DFT results

Task: estimate the r²SCAN+U with independent particles and HSE06's gap, where absorption reaches 1 per μm result for Magnéli phase V4O7 (gap: HSE06, wavelength: 589, thickness: 100) (remark: by direct transitions alone, 0.13 eV above the indirect gap).
Answer: absorption onset (α = 1 μm⁻¹) 1.69 eV

Task: estimate the r²SCAN with HSE06 band edges result for N on O's site in ErBi2O4Cl (P4/mmm) (remark: 4f levels left out).
Answer: (+3/+2) CTL above the VBM 0.82 eV, (+3/+2) CTL below the CBM 1.63 eV, (0/−1) CTL above the VBM 1.42 eV and (0/−1) CTL below the CBM 1.03 eV

Q: What does DFT-r2SCAN give for KBaIrH6 (F-43m)?
A: The formation energy from the elements is -0.65 eV per atom.

Task: estimate the MS2 result for trigonal SnGe8Si3 (#156) (remark: doubtful: it includes the strain energy of another functional's geometry).
Answer: formation energy from the elements 0.07 eV per atom